{"compound": "LaYO2I2", "space_group": "P4mm", "system": "anion: I", "method": "r²SCAN+D4", "hydrolysis energy (forming HI) [eV per H₂O]": 0.27}